First-principles data

Calculations on rhombohedral Pt2Cu3 in R-3m with DFT-r2SCAN yield a mean Bader basin volume V_Bader of Pt of 16.2 Å^3 and a mean Bader basin volume V_Bader of Cu of 11.3 Å^3.